r²SCANh gives Au2ZnGeS4 (space group I-42m) a calculated smallest direct gap of 0.670 eV.
r²SCAN gives Zr3Pd (space group Cmcm, no. 63) a shear modulus of 31.1 GPa, an elastic modulus of 85.2 GPa, a Poisson's coefficient ν of 0.37, a mass density of 7.45 g cm⁻³, a bulk modulus of 106 GPa and an A^U of 0.49.